DFT results

We ran r²SCAN, harmonic on CrTiN2 in I41/amd and found that its top of the phonon spectrum by r2SCAN is 629 cm⁻¹, its lowest phonon among the waves that double the cell (negative if imaginary) by r2SCAN is 160 cm⁻¹, its ratio of the lowest phonon gap's upper edge to its lower (1 if there is no gap) by r2SCAN is 1.34 and its harmonic heat capacity per volume at 298 K by r2SCAN is 3.31 MJ/(m³·K).
We ran r²SCAN, harmonic on AcAlO3 in Pm-3m and found that its top of the phonon spectrum by r2SCAN is 727 cm⁻¹, its lowest phonon among the waves that double the cell (negative if imaginary) by r2SCAN is 84 cm⁻¹, its ratio of the lowest phonon gap's upper edge to its lower (1 if there is no gap) by r2SCAN is 1 and its frequency of the octahedra's tilt by r2SCAN (negative if imaginary) is 143 cm⁻¹.